Computed values

compound; space group; system; theory; remark; result
CsAu2SbSe4; I222, no. 23; -; r²SCAN+rVV10; -; "modulus of the antimony nuclear quadrupole coupling e²Qq/h 30.1 MHz; Sb NQR frequency ν_NQR (highest line) 8.86 MHz; zz component of the Se electric-field-gradient tensor in its principal axis system 39.6 ×10²¹ V/m²; Se quadrupolar asymmetry parameter ηQ 0.95"
Sr3Pd4As4; Immm; -; DFT (r2SCAN); -; "unscreened free-electron (Drude) plasma energy 3.43 eV; lowest unscreened intraband plasma energy over electric-field directions 2.85 eV; lowest bulk plasmon energy 13.68 eV; fraction of incident sunlight absorbed by an opaque specimen 53 %; visible light transmittance of a 10 nm film 51 %; width of the hyperbolic frequency range 0.07 eV"
NaNb3O8; Ibam, no. 72; conduction electrons; HSE06 + spin-orbit coupling; -; "thermoelectric power at room temperature and a carrier density of 1e+18 cm⁻³ -604 μV/K; thermoelectric power at room temperature and a carrier density of 1e+19 cm⁻³ -405 μV/K; thermoelectric power at room temperature and a carrier density of 1e+20 cm⁻³ -210 μV/K; thermoelectric power at room temperature and a carrier density of 1e+21 cm⁻³ -58 μV/K"
MgAgCu2; I4/mmm; -; DFT (PBEsol); -; "elastic stiffness c13 97.24 GPa; elastic stiffness c33 136.2 GPa; elastic stiffness c44 69.78 GPa; intraband plasma frequency ωp (isotropic average) 8.464 eV; free-carrier plasma energy in the ab plane 8.388 eV; Drude ħω_p (c-axis component) 8.614 eV"
MnCrSb2O8; Cmmm, no. 65; -; r²SCAN+U shifted to the HSE06 gap; -; "refractive index in the long-wavelength limit 2.05; electronic contribution to the dielectric constant 4.19; refractive index at a wavelength of 589 nm 2.10; long-wavelength refractive-index anisotropy 0.197; refractive-index anisotropy at 589 nm 0.209; Vd 27"
Sr2YTaO6; Fm-3m, no. 225; -; DFT (r2SCAN); -; "average partial charge on strontium by Bader partitioning 1.66 e; average partial charge on yttrium by Bader partitioning 2.20 e; average partial charge on tantalum by Bader partitioning 3.02 e; average partial charge on oxygen by Bader partitioning -1.42 e"
NdBi2O4I; P4/mmm, no. 123; Mg-on-Nd substitution (Mg_Nd); hybrid DFT (HSE06); 4f levels left out; "(1-/1+) thermodynamic transition level above the valence band edge 0.33 eV; (1-/1+) thermodynamic transition level below the conduction band edge 1.72 eV"
Rh(001) bonded to ZnO(11−20) (wurtzite type); -; -; r²SCAN+rVV10; this method failed a lab check: a work of adhesion's change between two substrates; "interfacial cleavage energy 1.89 J/m^2; work of adhesion Wad (at most 2γ_metal) 1.89 J/m^2; θc 113 °"
La2Rh4BiAs3; P-4m2; -; DFT (r2SCAN); -; "σ_abs/V for a small spherical nanoparticle in water at λ = 400–700 nm 16 μm²/μm³; σ_abs/V for a small spherical nanoparticle in water at λ = 700–1350 nm 6.1 μm²/μm³"
Au2VBr6; C2/c, no. 15; -; r²SCAN+U+rVV10; -; "μ0M 0.048 T; spin polarization P at the Fermi energy 59 %"
B2 NiMn; -; under biaxial strain of +1% in the (001) plane; DFT (LDA); -; "orbital magnetic moment of the most magnetic element 0.014 μB; ΔE vs. the undeformed cell 0.059 meV atom⁻¹; mean in-plane normal stress in the tension-positive convention 0.588 GPa"
In5N2PAs2; Cm, no. 8; -; DFT (r2SCAN); -; "density 5.927 g/cm³; nearest-neighbor distance averaged over all atoms 2.340 Å; lattice constant a 13.11 Å; b 3.974 Å; length of lattice vector c 9.748 Å; conventional unit-cell parameter β 120.2 °"
SrGeTeO6; P312, no. 149; -; DFT (r2SCAN); -; energy offset between the first and second valence bands 0.03 eV
matlockite-type BaHCl; -; -; r²SCAN+rVV10; -; K0 38 GPa
Sc3Co2Ni7; R-3m, no. 166; -; DFT (r2SCAN); -; net magnetization 0.37 Bohr magnetons per atom
film of LaYO3(110) (Pnma) on MgGeP2(100) (I-42d); -; -; r²SCAN+rVV10; -; "work of separation (WoS) 1.92 J/m^2; closest atomic contact across the interface 1.82 Å; interface dipole -2.75 eV"